Calculations on PrZnSbO (P4/nmm) with DFT (LDA) yield a unit cell volume of 152.3 Å³ and a number of formula units Z of 2.
Calculations on AlB$_3$N$_3$P (R3m) with MACE-MPA-0 (machine-learned potential) yield a unit cell volume (hexagonal axes) of 204.0 Å³ and a number of atoms in the cell of 24.
With DFT-PBEsol, we obtain for Ge$_3$V (Pm$\bar{3}$n) a unit-cell volume (Z = 2) of 126.4 Å³.
Calculations on Au$_3$Hf$_2$Rh (P4mm) with DFT-PBEsol yield a cell volume (6 atoms) of 104.5 Å³ and a volume per atom of 17.42 Å³.